{"compound": "LaCoAl4", "space_group": "Pmma", "method": "GGA-PBE", "volume of the conventional unit cell (Z = 2) [Å³]": 219.4}
{"compound": "Li2Sr3FeN3", "space_group": "Pmmm", "method": "r²SCAN", "unit cell volume [Å³]": 326.3, "number of atoms in the cell": 18, "volume per atom [Å³]": 18.13}
{"compound": "W2V2S5Te3", "space_group": "P3m1", "method": "rev-vdW-DF2", "volume of the unit cell [Å³]": 242.8, "number of formula units Z": 1, "volume per atom [Å³]": 20.23}
{"compound": "Sr4Ni2AgAuAl8", "space_group": "Cm", "method": "r²SCAN", "volume of the conventional unit cell (32 atoms) [Å³]": 709.9}
{"compound": "SnSiO4", "space_group": "P321", "method": "rigid-ion Morse (force field)", "cell volume [Å³]": 243.0, "number of atoms in the cell": 12}
{"compound": "LaYTa2O8", "space_group": "C2", "method": "GGA-PBE", "cell volume [Å³]": 320.4, "number of formula units Z": 2, "volume per atom [Å³]": 13.35}
{"compound": "NbTiCN", "space_group": "P3m1", "method": "GGA-PBE", "volume of the conventional unit cell (4 atoms) [Å³]": 43.95}
{"compound": "SrO2", "space_group": "I4/mmm", "method": "r²SCAN", "unit cell volume (Z = 2) [Å³]": 83.52}
{"compound": "MgCdGe2As4", "space_group": "I-4", "method": "r2SCAN+rVV10", "conventional cell volume (16 atoms) [Å³]": 394.4}
{"compound": "Ti6OsIr", "space_group": "Pm-3", "method": "GGA-PBE", "cell volume [Å³]": 126.3, "number of formula units Z": 1}
{"compound": "LaTiO2S", "space_group": "P4/mmm", "method": "GGA-PBE", "unit-cell volume [Å³]": 76.75, "number of atoms in the cell": 5}
{"compound": "YMo6S8", "space_group": "R-3", "method": "LDA", "unit-cell volume (hexagonal axes, 45 atoms) [Å³]": 769.9, "volume per atom [Å³]": 17.11}